First-principles data

Formula	Symmetry	Case	Method	Remark	Result
tetragonal LaNi2P2(101) surface	I4/mmm	non-spin-polarized	DFT (PBEsol)	-	work function 4.63 eV
hexagonal SrHOF	P6_3mc	+1.5% shear, axes [1-100] and [11-20]	r2SCAN meta-GGA	doubtful	hole mass (harmonic mean over directions) 7.122 m_e
Y7AsS5	Cmcm	-	r2SCAN meta-GGA	-	states at the Fermi level per eV per atom of its element (Y 4d) 0.70; states at the Fermi level per eV per atom of its element (As 4s) 0.008; states at the Fermi level per eV per atom of its element (As 4p) 0.058; states at the Fermi level per eV per atom of its element (S 3p) 0.062
CsTi3Bi5	P6/mmm	-	r2SCAN0	-	lattice constant a 5.764 Å; lattice constant c 9.743 Å